Calculated properties

Formula  Symmetry  System  observed  Method  Remark  Result
SnGa3In3  P6_3/m, #176  -  -  r²SCAN  -  R at λ = 450 nm 92 %; R at λ = 550 nm 91 %; R at λ = 633 nm 91 %; R at λ = 650 nm 91 %
Zn2Au2Ba  P4/nmm, #129  -  -  r²SCAN  -  DOS at E_F with SOC 0.39 per eV per atom
silver thiophosphate (010) [Pmn2_1] deposited on tellurium dioxide (110) [P4_12_12]  -  -  -  r2SCAN+rVV10  -  ideal work of separation (W_sep) 0.329 J/m²; minimum distance across the interface d_min 2.42 Å; dipole potential step across the interface 0.740 eV
Ti3AlTbCa3O12  Pc, #7  (010) surface  -  r²SCAN  -  surface energy γ 1.26 J/m²
SnInSr  P-6m2, #187  -  -  r²SCAN  -  E_form -0.54 eV/atom
Zr4HfMg2  Cmmm, #65  -  -  r²SCAN  -  unscreened Drude ħω_p 3.48 eV; lowest principal unscreened plasma frequency 2.34 eV; lowest-energy plasmon 15.45 eV; −Re(ε)/Im(ε) at a wavelength of 633 nm 0.42; percentage of solar radiation absorbed by an opaque slab 34 %; visible light transmission (VLT) through a 10 nm film 23 %
lanthanum niobate (010) [C2/c]/yttrium niobate (010) [C2/c]  -  -  -  r2SCAN+rVV10 with HSE06 band edges  -  valence-band edge of LaNbO4 above that of YNbO4 0.0814 eV; conduction-band edge of LaNbO4 above that of YNbO4 0.159 eV
Zn2CdO3  Cc, #9  -  -  r²SCAN  -  specific heat at constant volume at 298 K 0.420 J g⁻¹ K⁻¹
MgAl2O4 spinel  Fd-3m  -0.5% biaxial strain in the (110) plane  -  r2SCANh  -  calculated band gap E_g 7.13 eV
Sn2AgSb  R-3m, #166  tin-site germanium (GeSn), substituted fraction x = 1/14  -  r²SCAN  -  density of electronic states g(E) within roughly 0.4 eV on either side of the Fermi level 0.423 states/eV per atom
Ir4Zn5  I4/mmm  -  -  r²SCAN  -  imaginary part of the interband dielectric function at 3 eV 17; imaginary part of the interband dielectric function at 5 eV 9.3
MoTlCs2F6  Fm-3m, #225  -  density 5.32 g/cm³ (elpasolite, powder)  r2SCAN+U  -  G 13.3 GPa; tensile modulus 35.9 GPa; Poisson's ratio 0.35; crystallographic density D_x 5.40 g/cm3; K 38.6 GPa; universal anisotropy index (5G_V/G_R + K_V/K_R − 6) 2.5
HgAg2GeO4  Ama2, #40  -  -  LDA  doubtful: it includes the strain energy of another functional's geometry  ΔE vs. Fmm2 order 5.779 meV per atom
PdKH2Cl8  P-1, #2  -  -  r2SCAN+rVV10  -  effective DOS N_v (T = 300 K) 2e+20 cm⁻³; energy offset ΔE to the next same-spin valence band 0.08 eV; E_VBM − E_VBM(opposite spin) 0.12 eV
AgCoBa2N  P4/mmm, #123  -  -  r²SCAN  -  volume dependence of the magnetic moment, ∂ln m/∂ln V 1.11; K 52.8 GPa
C14H11O4Rb  C2/c, #15  -  -  r2SCAN+rVV10  -  C46 -0.1 GPa
ZrMnRbS3  Cmcm, #63  -  -  r²SCAN  -  net magnetization 0.33 T; spin polarisation P(E_F) -100 %
Rh4KAs12  Im-3, #204  -  -  r2SCAN+rVV10  -  bulk modulus B_0 126 GPa
InZnGeN3  Pna2_1, #33  -  -  r²SCAN  -  E_form -0.22 eV/atom
cubic perovskite strontium metagermanate  -  free holes  -  HSE06+SOC  -  thermopower at 900 K for a doping level of 1e+18 cm⁻³ 831 uV/K; thermopower at 900 K for a doping level of 1e+19 cm⁻³ 633 uV/K; thermopower at 900 K for a doping level of 1e+20 cm⁻³ 435 uV/K; thermopower at 900 K for a doping level of 1e+21 cm⁻³ 240 uV/K
CaTa4O11(10-12) [P6_322]/copper tantalum telluride (110) [P-43m]  -  -  -  r2SCAN+rVV10 with HSE06 band edges  -  valence-band edge of CaTa4O11 above that of Cu3TaTe4 -3.40 eV; conduction-band edge of CaTa4O11 above that of Cu3TaTe4 -0.0827 eV
InGaO3(11-20) [P6_3/mmc]/cadmium silicon arsenide (101) [I-42d]  -  -  -  r2SCAN+rVV10 with HSE06 band edges  -  valence-band edge of InGaO3 above that of CdSiAs2 -2.69 eV; conduction-band edge of InGaO3 above that of CdSiAs2 -0.85 eV
Al2InAsSb2  Imm2, #44  (010) surface, 12.9 Å thick film  -  TASK  -  surface electron affinity (EA) 3.71 eV
titanium nitride (100) [Fm-3m] on a CaCd2P2(0001) [P-3m1] substrate  -  -  -  r2SCAN+rVV10 with HSE06 band edges  this method failed a lab check: a barrier's change between two metals on one substrate  electron injection barrier 0.544 eV; hole injection barrier 1.07 eV
Zr3Se  Pnma, #62  dilute selenium-site fluorine (FSe)  -  r²SCAN  -  enthalpy of solution at saturation 1.79 eV; misfit volume ΔV -0.9 Å³ per solute atom
RuCo  Pmma, #51  -  -  r²SCAN  -  net magnetic moment μ 0.00 μB/atom
Pd2B  Pnnm, #58  -  -  BLYP  -  density of electronic states g(E) within roughly 0.4 eV on either side of the Fermi level 0.294 states/eV per atom
AlZnLiF6  P-31c, #163  -  -  r²SCAN  -  energy separation between the two highest valence bands 0.00 eV
rutile GeO2  P42/mnm  Sb on Ge's site next to a vacancy of Ge  -  HSE06  the host may rearrange around Sb_Ge–v_Ge(0); v_Ge(0) can rearrange into a lower defect; the host may rearrange around v_Ge(0); v_Ge can rearrange into a lower defect  association energy (positive = bound) for neutral pair from neutral constituents 3.12 eV
PuBa2RbO6  P2_1/c, #14  -  -  r²SCAN  -  absolute value of the spin moment μ_S at the Pu site (SOC included) 1.08 μ_B; total spin moment M_spin with spin–orbit coupling (SOC) 0.97 μB per formula unit
Al3Fe2Y3O12 garnet  -  -  -  r2SCAN+U  -  highest lattice vibrational frequency 836 cm-1; phonon band center 401 cm-1; θ_D (from mean phonon frequency) 770 K; largest phonon band gap 68 cm-1; ZPVE 74.6 meV per atom; specific heat at constant volume at 298 K 0.556 J g⁻¹ K⁻¹
HgBeZr  Cmcm, #63  -  -  r²SCAN  -  perceptual lightness L* 85; a* -3; CIELAB b* (+ yellow, − blue) -3; C*_ab 4